Computed values

Calculations on α-FeP4 (P21/c) with r2SCAN meta-GGA yield a first-order pressure coefficient of the electronic gap of 9.2 meV/GPa, a calculated change in band gap per unit volumetric strain of -1.32 eV, a calculated logarithmic volume derivative of the minimum direct bandgap of -1.34 eV and a bulk modulus of elasticity of 143 GPa.
With r²SCAN+rVV10, we obtain for amorphous Ge-Se-Si (39 at.% Se and 11 at.% Si, balance Ge) (remark: a learned potential made the glass; its conductivities tend to be high) a Cahill-Pohl minimum thermal conductivity at 300 K of 0.44 W/m·K, a high-temperature limit of the Cahill-Pohl minimum thermal conductivity of 0.45 W/m·K, a P-wave velocity VP of 3.34 km/s and a vT of 1.88 km/s.
With HSE06 + SOC, we obtain for conduction electrons in AgAuSe3Te (#11) an absolute Seebeck coefficient S(T = 300 K) at doping level N = 1e+18 cm⁻³ of -376 uV/K, an absolute Seebeck coefficient S(T = 300 K) at doping level N = 1e+19 cm⁻³ of -190 uV/K, an absolute Seebeck coefficient S(T = 300 K) at doping level N = 1e+20 cm⁻³ of -69 uV/K and an absolute Seebeck coefficient S(T = 300 K) at doping level N = 1e+21 cm⁻³ of -37 uV/K.
Calculations on amorphous Hf26.4Y7.5Zr5.5O32.2N28.5 with r²SCAN+rVV10 (remark: a learned potential made the glass) yield an isochoric specific heat capacity from harmonic phonons at 100 K of 0.122 J/(g K), an isochoric specific heat capacity from harmonic phonons at 150 K of 0.179 J/(g K), an isochoric specific heat capacity from harmonic phonons at 200 K of 0.224 J/(g K), an isochoric specific heat capacity from harmonic phonons at 250 K of 0.257 J/(g K), an isochoric specific heat capacity from harmonic phonons at 300 K of 0.282 J/(g K) and an isochoric specific heat capacity from harmonic phonons at 400 K of 0.312 J/(g K).